Calculated properties

HSE06+D3(BJ) run on niobium disulphide (NbS₂) (P6₃/mmc) finished: unit cell volume = 211.6 Å³, number of formula units Z = 4, volume per atom = 17.63 Å³
DFT (r2SCAN) run on Gd₄O₄Se₃ (Amm2) finished: unit cell volume = 410.5 Å³, number of formula units Z = 2, volume per atom = 18.66 Å³
DFT (r2SCAN) run on SrNiSi₃ (I4mm) finished: unit cell volume = 170.3 Å³, number of atoms in the cell = 10
DFT (r2SCAN) run on Sn₂SiGe₃ (I4̄m2) finished: unit cell volume (12 atoms) = 312.9 Å³
r2SCAN+rVV10+SOC run on CaPb₄Se₃S₂ (Cm) finished: unit cell volume = 544.2 Å³, number of formula units Z = 2
SevenNet-0 (machine-learned potential) run on molybdenum mononitride (MoN) (Pnma) finished: unit cell volume (8 atoms) = 82.04 Å³, volume per atom = 10.25 Å³
DFT (r2SCAN) run on rocksalt cadmium(II) telluride finished: unit cell volume (Z = 4) = 225.3 Å³, volume per atom = 28.16 Å³
r2SCAN+D3(BJ)+SOC run on Sc₂SbSe (C2/m) finished: unit cell volume (Z = 2) = 179.1 Å³, volume per atom = 22.39 Å³
PET-OMAD-S (machine-learned potential) run on Cd₃S₂Se (P3̄m1) finished: unit cell volume (Z = 1) = 123.5 Å³, volume per atom = 20.59 Å³
DFT (r2SCAN) run on SnGe2 (I41/amd) finished: unit cell volume (Z = 4) = 321.7 Å³
DFT (PBEsol) run on Sr₂ZnCd₃Al₂Si₂ (C2) finished: unit cell volume = 432.3 Å³, number of atoms in the cell = 20, volume per atom = 21.61 Å³
DFT (r2SCAN) run on Zr₄Co₇Sn₄ (R3m) finished: unit cell volume (hexagonal axes) = 723.6 Å³, number of atoms in the cell = 45